Calculated properties

When K3Bi2P3O12 [C2/c, No. 15] is calculated with r²SCAN, the hydrostatic pressure coefficient of the energy gap is 55.0 meV/GPa, the calculated slope of Eg versus the natural logarithm of volume is -2.90 eV, the calculated V(∂Eg^dir/∂V) is -2.99 eV and the bulk modulus (K) is 52.8 GPa.

We ran r²SCAN on CuPt2Ni5 [I4/mmm, No. 139] and found that its plasma energy is 5.62 eV, its rms Fermi velocity ⟨v_F²⟩^(1/2) is 3.50 ×10⁵ m/s, its ρ·λ is 7.52 ×10⁻¹⁶ Ω m², its lowest Drude plasma frequency is 5.13 eV, its largest principal value of ωp is 5.85 eV and its ρ0λ along the best axis is 6.98 ×10⁻¹⁶ Ω m².